Computed values

r2SCAN+rVV10 predicts that Rb2NaAsBr6 [P2_1/c, monoclinic] has a cell volume V of 637.4 Å³, a number of atoms in the cell of 20 and a volume per atom of 31.87 Å³.
MACE-MPA-0 (machine-learned potential) gives RbAuI3 [C2/m] a unit cell volume (Z = 4) of 883.2 Å³.
PET-MAD-S 1.6 (machine-learned potential) predicts that wurtsalt ZnZrN2 has a volume of the conventional unit cell of 48.94 Å³ and a number of atoms in the cell of 4.
r2SCAN gives Li8Sb2O8(O2) [P-1, triclinic] a cell volume of 191.6 Å³ and a number of formula units Z of 1.
r2SCAN predicts that BeMg4S5 [R3m, rhombohedral] has a volume of the conventional unit cell (hexagonal axes, 30 atoms) of 628.0 Å³.
r2SCAN predicts that ScAgLiAl [F-43m] has a volume of the conventional unit cell (Z = 4) of 269.4 Å³.
rMS-RPBEl gives W2Ag2CuAl3 [P4mm, tetragonal] a unit cell volume (Z = 1) of 121.7 Å³.
r2SCAN+rVV10 predicts that CsMgAuSe2 [Cmme, orthorhombic] has a cell volume of 583.2 Å³, a number of atoms in the cell of 20 and a volume per atom of 29.16 Å³.
MACE-MPA-0 (machine-learned potential) predicts that Ga3AlSb2As2 [Amm2, orthorhombic] has a unit-cell volume of 426.1 Å³ and a number of formula units Z of 2.
PBEsol gives MgTiVO4 [Cm, monoclinic] (remark: not the ground state) a volume of the conventional unit cell (Z = 2) of 141.2 Å³.
PBEsol gives Hf7Mo [I4/mmm, tetragonal] a conventional cell volume of 326.9 Å³, a number of formula units Z of 2 and a volume per atom of 20.43 Å³.
PBEsol predicts that SrHg2Sn2 [I4/mmm, tetragonal] has a unit cell volume (Z = 2) of 277.6 Å³.
PET-MAD-S 1.6 (machine-learned potential) predicts that CsSnF3 [Pnma] has a unit cell volume of 440.9 Å³, a number of atoms in the cell of 20 and a volume per atom of 22.05 Å³.
PBEsol gives ScHfZn2 [P4/mmm] a unit cell volume of 70.31 Å³ and a number of formula units Z of 1.
r2SCAN+SOC gives YRhAuAg [Pmmm] a volume of the unit cell of 72.36 Å³, a number of formula units Z of 1 and a volume per atom of 18.09 Å³.
r2SCAN predicts that TiCu6Al [Pmm2] has a unit cell volume of 98.79 Å³, a number of atoms in the cell of 8 and a volume per atom of 12.35 Å³.
HSEsol gives Ca2AsCl [R-3m] a cell volume V (hexagonal axes) of 312.0 Å³ and a number of atoms in the cell of 12.
r2SCAN+U gives Mn2CrTiO6 [P1, triclinic] a cell volume V (10 atoms) of 104.5 Å³.
PET-OMat-S (machine-learned potential) gives matlockite-type BaFCl a unit cell volume (Z = 2) of 145.9 Å³ and a volume per atom of 24.32 Å³.
PBE predicts that Au2Ag4Cl5Br [P3m1, trigonal] has a volume of the unit cell of 336.5 Å³ and a number of atoms in the cell of 12.
PBE predicts that MgO2 [Fm-3m, cubic] has a cell volume V (Z = 4) of 122.4 Å³.
r2SCAN gives NaFeS2 [R3m, rhombohedral] a unit cell volume (hexagonal axes) of 222.0 Å³ and a number of atoms in the cell of 12.
MACE-MPA-0 (machine-learned potential) gives Ba3Zr2PbO9 [P-3m1, trigonal] a cell volume of 236.2 Å³, a number of atoms in the cell of 15 and a volume per atom of 15.74 Å³.
vdW-DF-cx gives Zr6GaZn [P-6m2, hexagonal] a unit-cell volume of 160.0 Å³ and a number of atoms in the cell of 8.
r2SCAN predicts that antiperovskite Fe3AlC has a volume of the unit cell (Z = 1) of 54.58 Å³ and a volume per atom of 10.92 Å³.
PBEsol gives Sc2InAlN4 [Pm, monoclinic] a conventional cell volume of 106.5 Å³ and a number of atoms in the cell of 8.
r2SCAN predicts that W2MoS9 [P-3m1, trigonal] has a unit-cell volume of 304.1 Å³, a number of atoms in the cell of 12 and a volume per atom of 25.34 Å³.
PBE predicts that rock-salt NaCl [Fm-3m] has a conventional cell volume of 185.3 Å³, a number of formula units Z of 4 and a volume per atom of 23.17 Å³.
MACE-MPA-0 (machine-learned potential) gives Au4Ni2Pd3Sb3 [P3m1, trigonal] a conventional cell volume (Z = 1) of 243.5 Å³.
HSE06 gives Li2Hf3O7 [P6_3, hexagonal] a cell volume V (Z = 2) of 267.4 Å³.
LDA predicts that VSe [P6_3/mmc, hexagonal] (remark: not the ground state) has a unit cell volume (4 atoms) of 64.14 Å³.
MS2 predicts that gillespite (BaFeSi4O10) has a unit cell volume (Z = 4) of 920.3 Å³ and a volume per atom of 14.38 Å³.